Computed values

PBEsol gives MgPd2In (Fm-3m) a volume of the unit cell of 264.8 Å³ and a number of formula units Z of 4.
GFN1-xTB (tight binding) gives Ag₇Cu (Fm-3m, cubic) a unit-cell volume of 587.8 Å³, a number of atoms in the cell of 32 and a volume per atom of 18.37 Å³.
r²SCAN predicts that RuTi₃Zn₂ (P4/mmm, tetragonal) has a volume of the unit cell of 89.82 Å³ and a number of atoms in the cell of 6.
SG4 predicts that Se₄V (P4/mcc, tetragonal) has a unit-cell volume (10 atoms) of 201.8 Å³.
r2SCAN+rVV10 predicts that AgFe₂LiTe₄ (I-42m, tetragonal) has a volume of the conventional unit cell of 458.4 Å³ and a number of atoms in the cell of 16.
r2SCAN+U gives orthorhombic LaO₃V a cell volume of 242.8 Å³ and a number of atoms in the cell of 20.
r²SCAN gives Cl₂I₂Li₃Na (C2, monoclinic) a cell volume V of 450.4 Å³ and a number of formula units Z of 2.
SCAN+rVV10 gives La2InTe (Pmmm) a volume of the conventional unit cell (Z = 1) of 137.8 Å³.
r²SCAN predicts that TiSn2O6 (P-31c) has a cell volume (18 atoms) of 204.9 Å³.
r²SCAN gives Li2MgSnS4 (I-4) a unit cell volume (16 atoms) of 354.8 Å³ and a volume per atom of 22.18 Å³.
HSE06 predicts that Ac2SeTeF2 (P-3m1) has a unit-cell volume of 147.9 Å³ and a number of formula units Z of 1.
r²SCAN predicts that NbO₅V (Cc, monoclinic) has a unit-cell volume (Z = 4) of 403.5 Å³ and a volume per atom of 14.41 Å³.
r2SCAN+rVV10 gives CdMg₃Po₄ (P-43m, cubic) a cell volume V of 293.5 Å³ and a number of formula units Z of 1.
r²SCAN gives Au₃Mn₂Pd₂ (C2/m, monoclinic) a volume of the unit cell of 224.4 Å³, a number of atoms in the cell of 14 and a volume per atom of 16.03 Å³.
r²SCAN predicts that Ba₂MnNbS₆ (R-3m, rhombohedral) has a conventional cell volume (hexagonal axes) of 1391 Å³ and a number of atoms in the cell of 60.
r2SCAN+rVV10 predicts that C₁₀H₈Br₂Cl₂CuN₂ (P2₁/c, monoclinic) has a cell volume V (Z = 2) of 666.0 Å³ and a volume per atom of 13.32 Å³.
PET-OMat-S (machine-learned potential) predicts that CSi₃ (P3m1, trigonal) has a volume of the unit cell (4 atoms) of 59.06 Å³.
PBEsol gives ilmenite-type NiO₃Ti a conventional cell volume (hexagonal axes) of 294.2 Å³ and a number of formula units Z of 6.
HSE06 predicts that Ni2ZnGe (Fm-3m) has a cell volume V (Z = 4) of 190.1 Å³.
PBE predicts that stolzite (O₄PbW) has a unit-cell volume of 375.6 Å³ and a number of atoms in the cell of 24.
r²SCAN gives HgCd3O4 (Pmn21) a cell volume V of 265.4 Å³ and a number of formula units Z of 2.
PBE predicts that Ho₃IO₈ (R-3m, rhombohedral) has a cell volume (hexagonal axes) of 470.9 Å³ and a number of atoms in the cell of 36.
r²SCAN gives BRu (Immm, orthorhombic) a unit cell volume (Z = 4) of 82.00 Å³.
r²SCAN gives B₅CRb (P4/nmm, tetragonal) a unit-cell volume of 145.5 Å³ and a number of atoms in the cell of 14.